the bands' velocities (r2SCAN, with PBEsol's spin-orbit correction) run on PtPdMg4 in #97, spin-orbit: if heavy finished: plasma energy ħω_p (r2SCAN) = 3.54 eV
r2SCAN run on AuGa/AlGaN2(000-1) interface finished: γ_int = 1.64 J/m^2
PBEsol run on 1T-PtTe2 finished: density of states within about 0.2 eV of the Fermi energy = 0.440 states/eV per atom, ⟨vF⟩ = 5.434 10⁵ m/s
r2SCAN+U shifted to the HSE06 gap run on NiThP2O8 in #164 finished: no(589 nm) = 1.77, refractive index at 589 nm for light polarized along c = 1.79
r2SCAN run on Ag3Ca3AsP2 in #189 finished: Ag 4d electron count per atom (filled states) = 9.9, barycentre of the filled part of the Ag 4d band referenced to the Fermi energy = -5.39 eV, As 4s electron count per atom (filled states) = 1.8, barycentre of the filled part of the As 4s band referenced to the Fermi energy = -11.46 eV, As 4p electron count per atom (filled states) = 4.6, barycentre of the filled part of the As 4p band referenced to the Fermi energy = -3.24 eV
r2SCAN run on Mg8RhAg2 in Immm finished: electronic density of states at the Fermi level N(EF) = 0.30 per eV per atom
r2SCAN+rVV10 run on RuTlK2Cl6 in #2 finished: electron density-of-states effective mass = 4.4 m₀, effective conduction band density of states (300 K) = 2.4e+20 per cm³, energy of the next same-spin conduction band above the lowest conduction band = 0.95 eV, mh* = 4.9 m₀, hole DOS mass mdh = 5.5 m₀, NV (300 K) = 3.3e+20 per cm³
r2SCAN+U run on olivine-type NiLiAsO4 finished: vibrational Helmholtz free energy at 50 K = 73 meV/atom, vibrational Helmholtz free energy at 100 K = 72 meV/atom, vibrational Helmholtz free energy at 200 K = 64 meV/atom, vibrational Helmholtz free energy at 298 K = 50 meV/atom, vibrational Helmholtz free energy at 600 K = -30 meV/atom, vibrational Helmholtz free energy at 1000 K = -190 meV/atom
r2SCAN+rVV10 run on RbLiSrI4 in P21/m finished: heat of formation = -1.70 eV/atom
r2SCAN run on FeSi4P4 in #1 finished: single-axis r.m.s. amplitude of vibration of Si at 0 K = 4.6 pm, single-axis r.m.s. amplitude of vibration of Si at 300 K = 6.7 pm, single-axis r.m.s. amplitude of vibration of P at 0 K = 4.4 pm, single-axis r.m.s. amplitude of vibration of P at 300 K = 6.5 pm, single-axis r.m.s. amplitude of vibration of Fe at 0 K = 3.5 pm, single-axis r.m.s. amplitude of vibration of Fe at 300 K = 5.4 pm
r2SCAN+rVV10 run on Pmmn Ag3Sn(100) on Pnma GdScO3(001) finished: shortest interatomic distance across the interface = 2.18 Å, potential step due to the interface dipole = 0.93 eV
r2SCAN run on scheelite-type ReNaO4, at 300 kelvin finished: 50% thermal conductivity accumulation frequency at 100 nm grain size = 47 1/cm
PET-MAD-S 1.6 (machine-learned potential) run on CuMoHf in #129 (remark: without LO-TO splitting) finished: top zone-centre optical mode = 236 1/cm
r2SCAN+U+rVV10 run on vivianite (Fe3(PO4)2·8H2O), (010) surface, 2 H termination above 2 O and 2 H, from the bulk band edges finished: surface ionisation energy = 4.29 eV
r2SCAN run on Cs(NH3)NH2 in Pnma (remark: elastically unstable) finished: elastic stiffness C11 = 17.7 GPa, elastic stiffness C12 = 6.8 GPa, elastic stiffness C13 = 12.7 GPa, elastic stiffness C22 = 32.0 GPa, elastic stiffness C23 = 9.0 GPa, elastic stiffness C33 = 22.8 GPa
r2SCAN run on RhHf2As in #11 finished: volume-normalised absorption cross-section of a small spherical particle in water over 400–700 nm = 13 μm²/μm³, volume-normalised absorption cross-section of a small spherical particle in water over 700–1350 nm = 6.4 μm²/μm³
HSE06 run on Tb2Ti2O7 in Fd-3m, electrons finished: max. power factor/τ (T = 300 K) = 10 ×10¹⁰ W/(m K² s), max. power factor/τ (T = 600 K) = 28 ×10¹⁰ W/(m K² s), max. power factor/τ (T = 900 K) = 38 ×10¹⁰ W/(m K² s)
r2SCAN+rVV10 run on Fr2KScBr6 in Fm-3m finished: energy above hull (E_hull) = 4 meV/atom, D_calc = 4.51 g cm⁻³, SOC-corrected formation energy = -2.028 eV/atom
r2SCAN run on AuCu6Ni2 in #166 finished: worst-axis ρ0λ = 12.3 ×10⁻¹⁶ Ω m²
r2SCAN run on In4IrBa in #51 finished: G = 31.6 GPa, Young modulus = 79.6 GPa, ν = 0.26, D_calc = 8.51 g cm⁻³, bulk modulus of elasticity = 53.8 GPa, universal elastic anisotropy index = 0.60
r2SCAN+U run on Ir2NiSr3O9 in #164 finished: G = 78.3 GPa, Young modulus = 203 GPa, ν = 0.30, D_calc = 7.66 g cm⁻³, bulk modulus of elasticity = 168 GPa, universal elastic anisotropy index = 0.04
r2SCAN run on Re3Ba5O15F in #185 finished: elastic stiffness C11 = 106 GPa, elastic stiffness C12 = 50.6 GPa, elastic stiffness C13 = 44.7 GPa, elastic stiffness C33 = 77.0 GPa, elastic stiffness C44 = 21.4 GPa
r2SCAN+rVV10 run on LaSb3Se6 in #11 finished: total magnetic moment per atom = 0.00 Bohr magnetons per atom
r2SCAN+rVV10 run on monoclinic NbSb2(20-1)/triclinic HfZrO4(001) [baddeleyite (001)] interface (remark: this method failed a lab check: work of separation) finished: work per unit area to separate the interface into two free surfaces = 0.97 J/m^2